HfCu6Zn2Ga4 in Immm; r2SCAN; net magnetic moment 0.00 μB per formula unit
BaB2Se4 in I422; r2SCAN; net magnetic moment 0.00 μB per formula unit
BaIrPtO6 in P312; SCAN (remark: other calculations of this phase find no net moment); net moment m per formula unit 3.00 μ_B
MnAu8In2 in C2/m; r2SCAN; total magnetic moment 0.00 μB per formula unit
TaCo4Cu in F-43m; LDA; magnetic moment per formula unit 2.66 μB
Cd2MnSe3 in P6_3mc; SOGGA (remark: not the ground state); magnetic moment per formula unit 5.00 μB
Li2BC5 in Cmcm; PBE; magnetic moment per formula unit 0.00 μB
PuAl3 in Pm-3m; PBEsol (remark: not the ground state; doubtful); magnetic moment 5.35 μB per formula unit